First-principles data

HISS predicts that Hg₃AuPt₂ in P4/mmm (P = 3 GPa) has a theoretical band gap of 0.00 eV.